First-principles data

Within r2SCAN+rVV10, Li2BaI4 in I-42d is found to have a calculated energy gap of 4.46 eV.